With rev-vdW-DF2, we obtain for PdWS3Se [No. 156] a conventional cell volume of 114.4 Å³ and a number of atoms in the cell of 6.
With r²SCAN+rVV10, we obtain for Fr2SnTe2Se [No. 12] a unit cell volume (24 atoms) of 1100 Å³.
Calculations on HfMoN2 [No. 59] with PBEsol yield a cell volume of 84.90 Å³ and a number of atoms in the cell of 8.
With r²SCAN, we obtain for Fr2NaH3 [I4/mmm] a volume of the conventional unit cell of 333.6 Å³, a number of atoms in the cell of 12 and a volume per atom of 27.80 Å³.